Calculated properties

Compound, Symmetry, Theory, Magnetization M [μ_B/atom]
MgFe₄(PO₄)₄, Pm, r2SCAN+U, 0.08
Rh₃B, Pnma, r2SCAN, 0.00
Pt₃Te₈, R3̄, r2SCAN+rVV10, 0.00
C₈H₁₀MnN₁₂, P1̄, r2SCAN+rVV10, 0.16
Lu₅Pd₄Zr₁₀N₂₀, C2/m, r2SCAN, 0.00
AgReBr₆, R3̄, r2SCAN+rVV10, 0.25
Heusler Pd₂TiIn, -, r2SCAN, 0.00
Ti5CN4, R-3m, optB86b-vdW, 0.00